Computed values

| crystal | symmetry | method | unit cell volume (6 atoms) [Å³] | volume per atom [Å³] |
|---|---|---|---|---|
| ZrZnSn | #194 | DFT (PBEsol) | 114.8 | 19.13 |